First-principles data

Calculations on Fe2CoPt8 (C2/m) with PBEsol+DMFT yield a maximum long-time d-shell magnetic moment in the paramagnetic phase of 2.758 μ_B and a highest instantaneous on-site magnetic moment of the d electrons of 2.940 μ_B. Calculations on gamma′-TaCo3 with PBEsol+DMFT yield a maximum long-time d-shell magnetic moment in the paramagnetic phase of 0.213 μ_B, a highest instantaneous on-site magnetic moment of the d electrons of 1.439 μ_B and a quasiparticle mass enhancement 1/Z of 1.485. With PBEsol+DMFT, we obtain for neutral O at an interstitial site (O_i) in MoPd9Ag2 (P4/mmm) (24-atom cell) a maximum long-time d-shell magnetic moment in the paramagnetic phase of 0.418 μ_B and a highest instantaneous on-site magnetic moment of the d electrons of 1.893 μ_B. Calculations on Co2Ni3Al2 (C2/m) with PBEsol+DMFT yield a maximum long-time d-shell magnetic moment in the paramagnetic phase of 0.653 μ_B, a highest instantaneous on-site magnetic moment of the d electrons of 1.531 μ_B and a quasiparticle mass enhancement 1/Z of 1.928. Calculations on CrCuTe4 (P2/m) (-1.5% biaxial strain in the (100) plane) with PBEsol+DMFT yield a maximum long-time d-shell magnetic moment in the paramagnetic phase of 3.324 μ_B and a highest instantaneous on-site magnetic moment of the d electrons of 3.549 μ_B. With PBEsol+DMFT, we obtain for Ba2Ag2Pd2Sb3 (I-4m2) a maximum long-time d-shell magnetic moment in the paramagnetic phase of 0.006 μ_B, a highest instantaneous on-site magnetic moment of the d electrons of 0.598 μ_B and a quasiparticle mass enhancement 1/Z of 1.005. With PBEsol+DMFT, we obtain for Ni2Mo3O8 (P63mc) (+2% uniaxial strain along [0001]) (remark: doubtful: a label or description may not fit the structure that was computed) a maximum long-time d-shell magnetic moment in the paramagnetic phase of 1.875 μ_B and a highest instantaneous on-site magnetic moment of the d electrons of 1.924 μ_B. With PBEsol+DMFT, we obtain for BaLaFeTaO6 (Cm) a maximum long-time d-shell magnetic moment in the paramagnetic phase of 3.827 μ_B and a highest instantaneous on-site magnetic moment of the d electrons of 3.854 μ_B. With PBEsol+DMFT, we obtain for TaSc2Ru3 (P4/mmm) a maximum long-time d-shell magnetic moment in the paramagnetic phase of 0.057 μ_B, a highest instantaneous on-site magnetic moment of the d electrons of 1.461 μ_B and a quasiparticle mass enhancement 1/Z of 1.063. Calculations on TaRuAgO6 (P312) with PBEsol+DMFT yield a maximum long-time d-shell magnetic moment in the paramagnetic phase of 1.514 μ_B and a highest instantaneous on-site magnetic moment of the d electrons of 2.142 μ_B. Calculations on MgCo (P4/mmm) with PBEsol+DMFT yield a maximum long-time d-shell magnetic moment in the paramagnetic phase of 0.991 μ_B, a highest instantaneous on-site magnetic moment of the d electrons of 1.527 μ_B and a quasiparticle mass enhancement 1/Z of 3.558. With PBEsol+DMFT, we obtain for RuPt6Ag3 (P3m1) a maximum long-time d-shell magnetic moment in the paramagnetic phase of 0.298 μ_B, a highest instantaneous on-site magnetic moment of the d electrons of 1.643 μ_B and a quasiparticle mass enhancement 1/Z of 1.062.